Ti$_2$PdAuGa$_4$ [Amm2], on the lattice of Sc2PdAuGa4 by DFT-r2SCAN => average distance from each atom to its closest neighbor 2.592 Å, mean bond length between the Ti site and its 17 nearest neighbours 3.174 Å
LiZnPO$_4$ [I$\bar{4}$], (100) facet, 7.1 Å film by DFT-HSE06 => average distance from each atom to its closest neighbor 1.632 Å, distance between the top and bottom atomic planes of the slab 6.541 Å, minimum interatomic distance 1.487 Å
MgPtSi [P4/nmm], on the lattice of MgNiSi by DFT-PBEsol => average distance from each atom to its closest neighbor 2.461 Å, mean bond length between the Pt site and its 4 nearest neighbours 2.456 Å
BiSbP2Te6 [Cm], -4.5% biaxial strain in the (100) plane, other dimensions held by r²SCAN+D3(BJ) => average distance from each atom to its closest neighbor 2.735 Å, shortest Te nearest-neighbour distance 2.541 Å, longest Te–neighbour distance in the first coordination sphere 3.089 Å
SnZn$_2$Sb$_2$ [I4cm], (100) facet, 8.3 Å film by DFT-PBEsol => average distance from each atom to its closest neighbor 2.658 Å, distance between the top and bottom atomic planes of the slab 7.486 Å, minimum interatomic distance 2.582 Å
NaVOCl4 [C2], on the lattice of NaTaOCl4 by rVV10 => average distance from each atom to its closest neighbor 2.202 Å, mean bond length between the V site and its 2 nearest neighbours 1.941 Å
SrSn$_4$ [Cmcm], (110) facet, 18.3 Å film by DFT-r2SCAN => average distance from each atom to its closest neighbor 3.102 Å, distance between the top and bottom atomic planes of the slab 16.53 Å, minimum interatomic distance 2.869 Å
BaCaPb [P4/nmm], (100) facet, 10.5 Å film by DFT-r2SCAN => average distance from each atom to its closest neighbor 3.267 Å, distance between the top and bottom atomic planes of the slab 8.104 Å, minimum interatomic distance 3.114 Å
Au$_2$Ag [Pnma], (100) facet, 5.8 Å film by DFT-r2SCAN => average distance from each atom to its closest neighbor 2.786 Å, distance between the top and bottom atomic planes of the slab 4.293 Å, minimum interatomic distance 2.773 Å
Cs$_2$Y$_2$S$_3$Te [P3m1], (11$\bar{2}$0) facet, 4.1 Å film by DFT-HSE06 => average distance from each atom to its closest neighbor 2.864 Å, distance between the top and bottom atomic planes of the slab 3.063 Å, minimum interatomic distance 2.573 Å
CdGa$_2$O$_4$ [Fd$\bar{3}$m], on the lattice of ZnGa2O4 by DFT-r2SCAN => average distance from each atom to its closest neighbor 1.963 Å, mean bond length between the Cd site and its 4 nearest neighbours 2.053 Å
Y3SnC [Pm-3m], on the lattice of Y3PbC by DFT-PBEsol => average distance from each atom to its closest neighbor 2.629 Å, mean bond length between the Sn site and its 12 nearest neighbours 3.434 Å